Computed values

C20H19F (space group P-1) by r²SCAN+rVV10 => energy offset between the first and second valence bands 0.02 eV